## cubic ZnMg₁₅S₁₆ in No. 229
r2SCAN results
density: 2.79 g/cm³
energy above competing phases: 22 meV/atom
cohesive energy: 3.94 eV/atom

## triclinic Pd₁₂P₁₁S₁₃ in No. 1
r2SCAN results
density: 5.00 g/cm³
energy above competing phases: 31 meV/atom
cohesive energy: 3.94 eV/atom
states at Fermi level: 0.19 per eV per atom